r2SCAN run on PtNa2H6 [Fm-3m, cubic] finished: unit cell volume = 383.4 Å³, number of atoms in the cell = 36
MS-B86bl run on RhV6Si [Pm-3, cubic] finished: unit cell volume = 105.1 Å³, number of atoms in the cell = 8
r²SCAN+rVV10 run on Ba3As [C2/m, monoclinic] finished: unit cell volume (Z = 4) = 878.1 Å³
r2SCAN run on HgCdZnSe3 [P3m1, trigonal] finished: unit cell volume = 161.7 Å³, number of formula units Z = 1
r2SCAN run on LaLu3O4F4 [Imm2] finished: unit cell volume = 328.2 Å³, number of formula units Z = 2
PBE run on Al2Hf3Ca3C2 [P-4m2, tetragonal] finished: unit cell volume = 205.6 Å³, number of atoms in the cell = 10
PBE+U run on Zn2MnSr2F10 [C2/m, monoclinic] finished: unit cell volume (Z = 4) = 823.8 Å³
MACE-MPA-0 (machine-learned potential) run on SnCsClI2 [P4/mmm, tetragonal] finished: unit cell volume (Z = 1) = 223.2 Å³, volume per atom = 44.64 Å³